Simulation summary

PET-OMAD-S (machine-learned potential) gives monoclinic BiSbWO$_6$ (space group Cm, No. 8) an ω$_{max}$(Γ) of the simulation cell of 893.6 cm⁻¹.

r2SCAN meta-GGA gives triclinic Ba$_2$SnPb$_3$O$_6$ (space group P1, No. 1) an ω$_{max}$(Γ) of the simulation cell of 566.3 cm⁻¹ and a BaSn$_2$O$_3$–BaPb$_2$O$_3$ mixing energy (C2/c endmembers as reference) of -4.619 meV/atom.

DFT (PBEsol) gives tetragonal Al$_2$SbBi (space group P$\bar{4}$m2, No. 115) an ω$_{max}$(Γ) of the simulation cell of 323.9 cm⁻¹.

MACE-MPA-0 (machine-learned potential) gives cubic Ba$_3$GeO (space group Pm$\bar{3}$m, No. 221) an ω$_{max}$(Γ) of the simulation cell of 285.2 cm⁻¹.

MACE-MPA-0 (machine-learned potential) gives orthorhombic CsKLi$_2$Cl$_4$ (space group Cmmm, No. 65) an ω$_{max}$(Γ) of the simulation cell of 199.9 cm⁻¹.

DFT (PBEsol) predicts that tetragonal Cs$_2$Sr$_2$PBi (space group P4mm, No. 99) has an ω$_{max}$(Γ) of the simulation cell of 188.3 cm⁻¹.

r2SCAN+rVV10 gives tetragonal Tl$_2$CuAgS$_2$ (space group P$\bar{4}$m2, No. 115) an ω$_{max}$(Γ) of the simulation cell of 268.7 cm⁻¹.

PET-OMat-S (machine-learned potential) gives orthorhombic Cs$_2$SnBrCl$_3$I$_2$ (space group Aem2, No. 39) an ω$_{max}$(Γ) of the simulation cell of 262.6 cm⁻¹ and a configurational energy (Fmm2 ordering taken as zero) of 2.941 meV/atom.

r2SCAN meta-GGA predicts that tetragonal Cs$_2$NaAsBr$_5$Cl (space group I4mm, No. 107) has an ω$_{max}$(Γ) of the simulation cell of 207.9 cm⁻¹ and a Cs$_2$NaAsBr$_6$–Cs$_2$NaAsCl$_6$ mixing energy (Fm$\bar{3}$m endmembers as reference) of 2.353 meV/atom.

r2SCAN+D3(BJ)-ATM gives orthorhombic Cs$_2$SeF$_2$Br$_3$Cl (space group Fmm2, No. 42) an ω$_{max}$(Γ) of the simulation cell of 447.8 cm⁻¹.

DFT (PBEsol) gives La2GaAl4Si (space group Amm2) an ω$_{max}$(Γ) of the simulation cell of 322.8 cm⁻¹.

MACE-MPA-0+D3(BJ) (machine-learned potential) predicts that monoclinic SrH$_2$PbO$_2$Cl$_2$ (space group Cm, No. 8) has an ω$_{max}$(Γ) of the simulation cell of 3674 cm⁻¹.

PET-OMAD-S (machine-learned potential) predicts that monoclinic Cd$_2$GeSn$_3$Se$_6$ (space group C2/m, No. 12) has an ω$_{max}$(Γ) of the simulation cell of 150.5 cm⁻¹.

DFT (PBEsol) gives NiPbO3 (space group R-3) an ω$_{max}$(Γ) of the simulation cell of 660.2 cm⁻¹.

HSE12+SOC gives trigonal CsKPtC$_2$ (space group P3m1, No. 156) an ω$_{max}$(Γ) of the simulation cell of 1912 cm⁻¹.

DFT (PBEsol) predicts that monoclinic In$_2$Ga$_2$AsP$_2$Sb (space group P2, No. 3) has an ω$_{max}$(Γ) of the simulation cell of 310.1 cm⁻¹ and an In$_2$Ga$_2$P$_3$Sb–In$_2$Ga$_2$As$_3$Sb mixing energy (Cmm2 endmembers as reference) of 2.546 meV/atom.

r2SCAN meta-GGA gives monoclinic NaHfZrN$_3$ (space group C2/m, No. 12) an ω$_{max}$(Γ) of the simulation cell of 678.8 cm⁻¹ and a NaHf$_2$N$_3$–NaZr$_2$N$_3$ mixing energy (P$\bar{3}$m1 endmembers as reference) of 1.257 meV/atom.

HSE06 hybrid DFT gives monoclinic Cd$_5$ZnSe$_2$S$_2$Te$_2$ (space group Cm, No. 8) an ω$_{max}$(Γ) of the simulation cell of 285.4 cm⁻¹ and a Cd$_5$ZnSe$_4$Te$_2$–Cd$_5$ZnS$_4$Te$_2$ mixing energy (Cm endmembers as reference) of 0.096 meV/atom.

PET-OMat-S (machine-learned potential) predicts that rhombohedral KLiAg$_3$NBr$_2$ (space group R3m, No. 160) has an ω$_{max}$(Γ) of the simulation cell of 524.5 cm⁻¹.